## SrCaYBiO6 in P-4n2
r2SCAN results
energy separation ΔE to the next valence band: 0.00 eV

## La6CN2F3 in C2/m
r2SCAN results
ΔHf: -2.08 eV/atom

## Ba2YS3 in C2/m
r2SCAN+rVV10 results
D(EF): 0.30 per eV per atom

## Ca2(Se2O5)(SeO3) in P-1, Na_Ca, site 2i at 0.21 0.34 0.04
r2SCAN with HSE06 band edges results
acceptor level (−1/0) above Ev: 1.40 eV
acceptor level (−1/0) below Ec: 3.52 eV

## ScV2O6 in Cm
Boltzmann equation in r2SCAN+U results
remark: without scattering by spins
ratio of maximum to minimum directional lattice thermal conductivity at 300 K from the Boltzmann transport equation with r2SCAN+U: 2.35
lattice thermal conductivity along the least conductive direction at 300 K (r2SCAN+U): 1.52 W m-1 K-1
orientation-averaged phonon thermal conductivity at T = 300 K from r²SCAN+U Boltzmann transport calculations: 2.86 W m-1 K-1

## antimony(0001) on yttrium hexaboride (111)
r2SCAN+rVV10 results
separation work: 0.52 J/m²
work of adhesion (limited to the metal's work of cohesion): 0.52 J/m²
equilibrium wetting angle θeq: 42 degrees
separation between the metal and substrate slabs: 2.36 Å

## SrZnAl in C2/m
r2SCAN results
interband ε2 at 0.5 eV: 26
interband ε2 at 0.75 eV: 32
interband ε2 at 1 eV: 26
interband ε2 at 1.25 eV: 22
interband ε2 at 1.5 eV: 24
interband ε2 at 2 eV: 25

## RaLaZnRuO6 in Cm
r2SCAN shifted to the HSE06 gap results
refractive index in the long-wavelength limit: 2.39
high-frequency dielectric constant: 5.72
refractive index at 589 nm: 2.56
long-wavelength Δn: 0.025
589 nm birefringence: 0.050
photon energy at which the direct absorption coefficient reaches 1 μm⁻¹: 2.69 eV

## Sc4CuPd3 in P4/mmm
HSE06 results
computed VBM–CBM gap: 0.00 eV

## KLiFeBr4 in I-4
HSE06 results
computed VBM–CBM gap: 3.72 eV

## TaIr7 in Fm-3m
rSCAN results
cell volume per atom: 14.6 A^3/atom

## SrNb4O6 in P4/mmm
r2SCAN results
TCR at 300 K: 0.42 % per K
specific electrical resistance at 77 K: 3.5 μΩ cm
resistivity of a 8 nm nanowire along the most favorable of the three axes at 300 K: 40 μΩ cm
300 K current-weighted mean free path of conduction electrons: 7.0 nm
Drude scattering time τ at 300 K: 13 fs
carrier thermal conductivity at 300 K according to the Wiedemann–Franz law: 19 W m-1 K-1

## ScPt–O-terminated diamond(001) interface
r2SCAN results
interface energy per unit area: -6.06 J/m²

## FrAm2Cl8 in C2/m
r2SCAN+rVV10 results
EFG Vzz (Fr): 3.12 ×10²¹ V/m²
η of the EFG at Fr: 0.72

## Bi3GaSe6 in C2
r2SCAN+rVV10 results
crystallographic density Dx: 6.79 g/cm^3
cohesive energy Ec: 3.14 eV/atom

## NaTlRuCl6 in C2
r2SCAN+rVV10 results
EFG Vzz (Na): -0.61 ×10²¹ V/m²
η of the EFG at Na: 0.79
magnitude of e²qQ/h at the Na site: 1.54 MHz
highest-frequency Na NQR line: 0.848 MHz
EFG Vzz (Ru): 19.5 ×10²¹ V/m²
η of the EFG at Ru: 0.36

## V12P7 in P-6
r2SCAN results
interband ε2 at 0.5 eV: 85
interband ε2 at 0.75 eV: 76
interband ε2 at 1 eV: 54
interband ε2 at 1.25 eV: 44
interband ε2 at 1.5 eV: 37
interband ε2 at 2 eV: 28

## Pb2CeFeO6 in R3
r2SCAN+U results
ΔE to next VB (same spin): 0.29 eV

## YPdPt2Si2 in P-3m1
r2SCAN results
D(EF): 0.30 per eV per atom

## Nb2RhGa in Pmmm
r2SCAN results
EFG Vzz (Ga): 6.83 ×10²¹ V/m²
η of the EFG at Ga: 0.82
magnitude of e²qQ/h at the Ga site: 28.3 MHz
highest-frequency Ga NQR line: 15.6 MHz

## Ni2Fe3Nb(PO4)6 in R3
r2SCAN+U results
mean net atomic charge of Ni from Bader analysis: 1.46 e
mean net atomic charge of Fe from Bader analysis: 2.07 e
mean net atomic charge of Nb from Bader analysis: 2.98 e
mean net atomic charge of P from Bader analysis: 3.90 e
mean net atomic charge of O from Bader analysis: -1.48 e

## ordered La2P0.5Sb0.5Bi in P2/m
optB88-vdW results
remark: doubtful: it includes the strain energy of another functional's geometry
ΔHf: -1.27 eV/atom

## Gd4C2Br3 in Pnma
r2SCAN results
unscreened free-carrier plasma energy ħω_p: 1.96 eV
minimum principal-axis bare plasma energy ħω_p,min: 0.04 eV
lowest bulk plasmon energy: 16.56 eV
solar absorptivity of the opaque material: 74 %
visible transmittance T_vis at a film thickness of 10 nm: 64 %
bandwidth of hyperbolic dispersion: 0.61 eV

## La2Rh3CuAl4 in P-4m2
r2SCAN results
bare plasma frequency ωpl: 4.27 eV
square root of the mean-square Fermi velocity: 4.41 ×10⁵ m/s
interconnect figure of merit ρλ: 12.5 ×10⁻¹⁶ Ω m²
smallest intraband plasma frequency: 3.06 eV
maximum Drude plasma frequency: 4.75 eV
ρ0λ along the best axis: 9.82 ×10⁻¹⁶ Ω m²